Q: What does DFT (PBEsol) give for NbV3C4 in Pmmm?
A: The conventional cell volume (Z = 1) is 74.95 Å³.

Task: estimate the r2SCAN+rVV10 result for Sb3O4F7 in P21/m.
Answer: conventional cell volume (Z = 4) 766.6 Å³ and volume per atom 13.69 Å³

Q: What does DFT (r2SCAN) give for LiBO2 in R-3m?
A: The conventional cell volume (hexagonal axes) is 73.08 Å³ and the number of atoms in the cell is 12.

Q: What does MACE-MPA-0 (machine-learned potential) give for Ni2Cu3 in I4/mmm?
A: The conventional cell volume is 115.3 Å³, the number of atoms in the cell is 10 and the volume per atom is 11.53 Å³.

Task: estimate the DFT (PBEsol) result for Ga2AlNSb2 in P3m1.
Answer: conventional cell volume 271.0 Å³, number of atoms in the cell 12 and volume per atom 22.58 Å³

Q: What does r2SCAN+rVV10 give for LiEuGdSe3 in C2/m?
A: The conventional cell volume is 594.7 Å³ and the number of atoms in the cell is 24.

Q: What does DFT (PBE) give for corundum-type V2O3?
A: The conventional cell volume (hexagonal axes, Z = 6) is 296.4 Å³ and the volume per atom is 9.880 Å³.

Task: estimate the DFT (r2SCAN) result for MgZr3O in Pm-3m.
Answer: conventional cell volume (5 atoms) 91.51 Å³

Task: estimate the HSEsol result for Cu7HgIn8Te16 in I-4.
Answer: conventional cell volume 1941 Å³ and number of atoms in the cell 64

Task: estimate the DFT (PBE) result for Mg2AuCu3 in R-3m.
Answer: conventional cell volume (hexagonal axes, Z = 3) 282.9 Å³

Q: What does PET-OMAD-S+D3(BJ) (machine-learned potential) give for InGaZnO4 in R3m?
A: The conventional cell volume (hexagonal axes, Z = 3) is 241.8 Å³.

Task: estimate the r2SCAN-L result for HfFePtSi2 in I-4m2.
Answer: conventional cell volume 146.0 Å³ and number of formula units Z 2